Simulation summary

VSb<sub>4</sub>O<sub>12</sub> (P1)
functional: r2SCAN+U shifted to the HSE06 gap
refractive index at 589 nm (at 12° from c): 2.08
refractive index at 589 nm (at 45° from b): 2.10
refractive index at 589 nm (at 42° from a): 2.18

ZnBeS<sub>2</sub> (P3m1)
functional: r2SCAN shifted to the HSE06 gap
refractive index at 589 nm (across c): 2.30
refractive index at 589 nm (along c): 2.36

Sr<sub>4</sub>N<sub>2</sub>Cl<sub>5</sub> (Immm)
functional: r2SCAN+rVV10 shifted to the HSE06 gap
refractive index at 589 nm (along a): 2.15
refractive index at 589 nm (along b): 1.81
refractive index at 589 nm (along c): 1.96

NiCl2·6H2O (C2/m)
functional: r2SCAN+U+rVV10 shifted to the HSE06 gap
refractive index at 589 nm (at 22° from c): 1.57
refractive index at 589 nm (along b): 1.58
refractive index at 589 nm (at 11° from a): 1.65
observed: refractive index 1.617 (nickelbischofite, at 589 nm, single value for biaxial crystal)

NaNpTiO<sub>6</sub> (P-31c)
functional: r2SCAN shifted to the HSE06 gap
refractive index at 589 nm (across c): 2.38
refractive index at 589 nm (along c): 2.00

barium tellurite (BaTeO<sub>3</sub>) (P2<sub>1</sub>/c)
functional: r2SCAN+rVV10 shifted to the HSE06 gap
refractive index at 589 nm (at 18° from a): 1.97
refractive index at 589 nm (along b): 2.01
refractive index at 589 nm (at 22° from c): 2.05

InGaThBr6 (P-31c)
functional: r2SCAN+rVV10 shifted to the HSE06 gap
refractive index at 589 nm (across c): 2.11
refractive index at 589 nm (along c): 2.04

BiAuF<sub>8</sub> (P2<sub>1</sub>/m)
functional: r2SCAN+rVV10 shifted to the HSE06 gap
refractive index at 589 nm (along b): 2.00
refractive index at 589 nm (at 24° from a): 2.02
refractive index at 589 nm (at 39° from c): 2.30

TlNpMoO<sub>6</sub> (P-31c)
functional: r2SCAN shifted to the HSE06 gap
refractive index at 589 nm (across c): 2.37
refractive index at 589 nm (along c): 2.11

TlPbBr<sub>3</sub> (R3c)
functional: r2SCAN shifted to the HSE06 gap+SOC
refractive index at 589 nm (across c): 2.48
refractive index at 589 nm (along c): 2.38

Cr<sub>2</sub>Ti<sub>4</sub>O<sub>11</sub> (P-1)
functional: r2SCAN+U shifted to the HSE06 gap
refractive index at 589 nm (at 20° from b): 2.40
refractive index at 589 nm (at 28° from c): 2.48
refractive index at 589 nm (at 54° from a): 2.55

ordered InSe<sub>0.5</sub>S<sub>0.5</sub> (P3m1)
functional: r2SCAN+rVV10 shifted to the HSE06 gap
refractive index at 589 nm (across c): 3.29
refractive index at 589 nm (along c): 3.31

BaSrZnP₂ (Cmc2₁)
functional: r2SCAN+rVV10 shifted to the HSE06 gap
refractive index at 589 nm (along a): 3.49
refractive index at 589 nm (along b): 3.52
refractive index at 589 nm (along c): 3.42

yttrium orthoborate (YBO<sub>3</sub>) (P-1)
functional: r2SCAN shifted to the HSE06 gap
refractive index at 589 nm (at 61° from a): 1.75
refractive index at 589 nm (at 33° from c): 1.83
refractive index at 589 nm (at 31° from a): 1.85

Tl<sub>3</sub>VSe<sub>2</sub>S<sub>2</sub> (Fmm2)
functional: r2SCAN+rVV10 shifted to the HSE06 gap
refractive index at 589 nm (along a): 3.31
refractive index at 589 nm (along b): 3.56
refractive index at 589 nm (along c): 3.40

Rb<sub>3</sub>TcCl<sub>7</sub> (Cm)
functional: r2SCAN+rVV10 shifted to the HSE06 gap
refractive index at 589 nm (at 15° from c): 1.82
refractive index at 589 nm (at 32° from a): 1.85
refractive index at 589 nm (along b): 1.85